Computed values

orthorhombic Fr2NpO3 [Cmc21] was studied in r²SCAN+U, where its field gradient Vzz (Fr) equals 10.5 ×10²¹ V/m² and its field gradient's asymmetry (Fr) equals 0.58.

Within r²SCAN+rVV10, monoclinic lead selenohypodiphosphate [P21/c] is found to have a field gradient Vzz (Pb) of -7.47 ×10²¹ V/m², a field gradient's asymmetry (Pb) of 0.69, a field gradient Vzz (P) of -0.28 ×10²¹ V/m² and a field gradient's asymmetry (P) of 0.90.

Within r2SCAN meta-GGA, orthorhombic BiIn4Mg [Cmcm] is found to have a field gradient Vzz (Mg) of 0.78 ×10²¹ V/m², a field gradient's asymmetry (Mg) of 0.22, a quadrupole coupling size (Mg) of 3.74 MHz, a highest NQR line (Mg) of 1.11 MHz, a field gradient Vzz (Bi) of 15.9 ×10²¹ V/m² and a field gradient's asymmetry (Bi) of 0.66.

Within r2SCAN meta-GGA, orthorhombic Fe2Ge7La3 [Cmmm] is found to have a field gradient Vzz (Fe) of 3.50 ×10²¹ V/m² and a field gradient's asymmetry (Fe) of 0.82.

Within r²SCAN+rVV10, rhombohedral Ca3Cl8Sn [R-3m] is found to have a field gradient Vzz (Ca) of 1.64 ×10²¹ V/m², a field gradient's asymmetry (Ca) of 0.13, a quadrupole coupling size (Ca) of 1.62 MHz, a highest NQR line (Ca) of 0.347 MHz, a field gradient Vzz (Sn) of 4.57 ×10²¹ V/m² and a field gradient's asymmetry (Sn) of 0.00.

tetragonal AgLaSe2 [P-421m] was studied in r²SCAN+rVV10, where its field gradient Vzz (Ag) equals 6.23 ×10²¹ V/m², its field gradient's asymmetry (Ag) equals 0.00, its field gradient Vzz (La) equals 3.61 ×10²¹ V/m², its field gradient's asymmetry (La) equals 0.21, its quadrupole coupling size (La) equals 18.0 MHz and its highest NQR line (La) equals 3.84 MHz.

YCo2Ge2 [P4/nmm] was studied in r2SCAN meta-GGA, where its field gradient Vzz (Y) equals 1.92 ×10²¹ V/m² and its field gradient's asymmetry (Y) equals 0.24.

Bi12NbO20 [I23] was studied in r2SCAN meta-GGA, where its field gradient Vzz (Bi) equals -58.4 ×10²¹ V/m², its field gradient's asymmetry (Bi) equals 0.25, its quadrupole coupling size (Bi) equals 596 MHz, its highest NQR line (Bi) equals 98.8 MHz and its field gradient Vzz (Nb) equals 0.00 ×10²¹ V/m².

SmRh2Si2 [I4/mmm] was studied in r2SCAN meta-GGA, where its field gradient Vzz (Rh) equals -1.98 ×10²¹ V/m², its field gradient's asymmetry (Rh) equals 0.00, its field gradient Vzz (Si) equals 1.25 ×10²¹ V/m² and its field gradient's asymmetry (Si) equals 0.00.

Sr3Co2TaO9 [C2] was studied in r²SCAN+U, where its field gradient Vzz (Co) equals 10.5 ×10²¹ V/m², its field gradient's asymmetry (Co) equals 0.20, its quadrupole coupling size (Co) equals 107 MHz, its highest NQR line (Co) equals 22.9 MHz, its field gradient Vzz (Ta) equals -3.07 ×10²¹ V/m² and its field gradient's asymmetry (Ta) equals 0.87.

Within r2SCAN meta-GGA, monoclinic B4BaF2O6 [P21/c] is found to have a field gradient Vzz (Ba) of 6.15 ×10²¹ V/m², a field gradient's asymmetry (Ba) of 0.83, a quadrupole coupling size (Ba) of 35.1 MHz and a highest NQR line (Ba) of 19.5 MHz.

Within r2SCAN meta-GGA, KNa3Ag2As2 [Pm] is found to have a field gradient Vzz (K) of -1.37 ×10²¹ V/m², a field gradient's asymmetry (K) of 0.18, a quadrupole coupling size (K) of 2.00 MHz, a highest NQR line (K) of 1.00 MHz, a field gradient Vzz (Ag) of -19.9 ×10²¹ V/m² and a field gradient's asymmetry (Ag) of 0.34.

Within r2SCAN meta-GGA, Y2CBi [R-3m] is found to have a field gradient Vzz (Y) of 1.51 ×10²¹ V/m², a field gradient's asymmetry (Y) of 0.00, a field gradient Vzz (C) of 0.38 ×10²¹ V/m², a field gradient's asymmetry (C) of 0.00, a field gradient Vzz (Bi) of -79.3 ×10²¹ V/m² and a field gradient's asymmetry (Bi) of 0.00.

Within r2SCAN meta-GGA, monoclinic CCo2La2Si2 [C2/m] is found to have a field gradient Vzz (La) of 7.79 ×10²¹ V/m², a field gradient's asymmetry (La) of 0.46, a quadrupole coupling size (La) of 38.8 MHz, a highest NQR line (La) of 8.13 MHz, a field gradient Vzz (Co) of 3.47 ×10²¹ V/m² and a field gradient's asymmetry (Co) of 0.76.

Within r²SCAN+rVV10, Cs3Tl2I2Br5 [I4/mmm] is found to have a field gradient Vzz (Tl) of -2.26 ×10²¹ V/m², a field gradient's asymmetry (Tl) of 0.00, a field gradient Vzz (I) of 28.4 ×10²¹ V/m², a field gradient's asymmetry (I) of 0.00, a quadrupole coupling size (I) of 472 MHz and a highest NQR line (I) of 142 MHz.

tetragonal Ga4Sn4Sr [P42/nmc] was studied in r2SCAN meta-GGA, where its field gradient Vzz (Sr) equals 2.45 ×10²¹ V/m², its field gradient's asymmetry (Sr) equals 0.00, its quadrupole coupling size (Sr) equals 18.1 MHz, its highest NQR line (Sr) equals 3.01 MHz, its field gradient Vzz (Ga) equals 3.20 ×10²¹ V/m² and its field gradient's asymmetry (Ga) equals 0.84.

monoclinic FLuO10Rb2Si4 [P21/m] was studied in r2SCAN meta-GGA, where its field gradient Vzz (Lu) equals 16.2 ×10²¹ V/m², its field gradient's asymmetry (Lu) equals 0.19, its quadrupole coupling size (Lu) equals 1370 MHz and its highest NQR line (Lu) equals 292 MHz.

Within r2SCAN meta-GGA, Eu3Co2In15 [P4/mbm] is found to have a field gradient Vzz (Co) of -1.43 ×10²¹ V/m², a field gradient's asymmetry (Co) of 0.17, a quadrupole coupling size (Co) of 14.5 MHz and a highest NQR line (Co) of 3.10 MHz.

LaCuNb2O7Cl [Pbam] was studied in r²SCAN+U, where its field gradient Vzz (La) equals 7.80 ×10²¹ V/m², its field gradient's asymmetry (La) equals 0.91, its quadrupole coupling size (La) equals 38.8 MHz, its highest NQR line (La) equals 7.58 MHz, its field gradient Vzz (Cu) equals -10.3 ×10²¹ V/m² and its field gradient's asymmetry (Cu) equals 0.09.

monoclinic aluminum orthophosphate [P21] was studied in r2SCAN meta-GGA, where its field gradient Vzz (Al) equals 0.27 ×10²¹ V/m², its field gradient's asymmetry (Al) equals 0.70, its quadrupole coupling size (Al) equals 0.972 MHz, its highest NQR line (Al) equals 0.270 MHz, its field gradient Vzz (P) equals 0.45 ×10²¹ V/m² and its field gradient's asymmetry (P) equals 0.22.

Within r²SCAN+rVV10, monoclinic AgCl6K2Tl [P21/c] is found to have a field gradient Vzz (Ag) of 1.17 ×10²¹ V/m² and a field gradient's asymmetry (Ag) of 0.44.

Within r2SCAN meta-GGA, olivine-type GeHoNaO4 is found to have a field gradient Vzz (Na) of 1.28 ×10²¹ V/m², a field gradient's asymmetry (Na) of 0.41, a quadrupole coupling size (Na) of 3.22 MHz, a highest NQR line (Na) of 1.65 MHz, a field gradient Vzz (Ge) of 6.15 ×10²¹ V/m² and a field gradient's asymmetry (Ge) of 0.95.

Within r2SCAN meta-GGA, Ta2CAs [P63/mmc] is found to have a field gradient Vzz (Ta) of 2.23 ×10²¹ V/m², a field gradient's asymmetry (Ta) of 0.00, a quadrupole coupling size (Ta) of 171 MHz, a highest NQR line (Ta) of 36.6 MHz, a field gradient Vzz (C) of 0.13 ×10²¹ V/m² and a field gradient's asymmetry (C) of 0.00.

Within r2SCAN meta-GGA, monoclinic Au2RhY8 [C2/m] is found to have a field gradient Vzz (Rh) of -4.51 ×10²¹ V/m² and a field gradient's asymmetry (Rh) of 0.39.

tetragonal Ru2ScV [P4/mmm] was studied in r2SCAN meta-GGA, where its field gradient Vzz (Sc) equals 0.89 ×10²¹ V/m², its field gradient's asymmetry (Sc) equals 0.00, its quadrupole coupling size (Sc) equals 4.76 MHz, its highest NQR line (Sc) equals 1.02 MHz, its field gradient Vzz (V) equals -0.13 ×10²¹ V/m² and its field gradient's asymmetry (V) equals 0.00.

Within r²SCAN+U, monoclinic BiCoF5 [C2/c] is found to have a field gradient Vzz (Bi) of -16.9 ×10²¹ V/m², a field gradient's asymmetry (Bi) of 0.31, a quadrupole coupling size (Bi) of 173 MHz, a highest NQR line (Bi) of 28.6 MHz, a field gradient Vzz (Co) of -9.67 ×10²¹ V/m² and a field gradient's asymmetry (Co) of 0.41.

Within r²SCAN+rVV10, orthorhombic Al2PbS2Se2 [Cccm] is found to have a field gradient Vzz (Se) of 6.37 ×10²¹ V/m², a field gradient's asymmetry (Se) of 0.76, a field gradient Vzz (S) of 3.12 ×10²¹ V/m², a field gradient's asymmetry (S) of 0.72, a quadrupole coupling size (S) of 5.24 MHz and a highest NQR line (S) of 2.84 MHz.

monoclinic InPdTe4 [C2/m] was studied in r²SCAN+rVV10, where its field gradient Vzz (In) equals 5.21 ×10²¹ V/m², its field gradient's asymmetry (In) equals 0.16, its quadrupole coupling size (In) equals 97.3 MHz and its highest NQR line (In) equals 16.2 MHz.

Within r2SCAN meta-GGA, TlAgSrF6 [P42nm] is found to have a field gradient Vzz (Tl) of 10.2 ×10²¹ V/m², a field gradient's asymmetry (Tl) of 0.45, a field gradient Vzz (Ag) of 3.56 ×10²¹ V/m², a field gradient's asymmetry (Ag) of 0.46, a field gradient Vzz (Sr) of 5.18 ×10²¹ V/m² and a field gradient's asymmetry (Sr) of 0.20.

Within r2SCAN meta-GGA, La2NiIn8 [P4/mmm] is found to have a field gradient Vzz (La) of 1.24 ×10²¹ V/m², a field gradient's asymmetry (La) of 0.00, a quadrupole coupling size (La) of 6.19 MHz, a highest NQR line (La) of 1.33 MHz, a field gradient Vzz (Ni) of -1.90 ×10²¹ V/m² and a field gradient's asymmetry (Ni) of 0.00.

triclinic CrMo4W7 [P1] was studied in r2SCAN meta-GGA, where its field gradient Vzz (Cr) equals 1.10 ×10²¹ V/m², its field gradient's asymmetry (Cr) equals 0.31, its quadrupole coupling size (Cr) equals 3.99 MHz and its highest NQR line (Cr) equals 2.03 MHz.

CaSc3Ga4 [P4/mmm] was studied in r2SCAN meta-GGA, where its field gradient Vzz (Ca) equals -0.09 ×10²¹ V/m², its field gradient's asymmetry (Ca) equals 0.00, its quadrupole coupling size (Ca) equals 0.092 MHz, its highest NQR line (Ca) equals 0.020 MHz, its field gradient Vzz (Ga) equals -0.42 ×10²¹ V/m² and its field gradient's asymmetry (Ga) equals 0.42.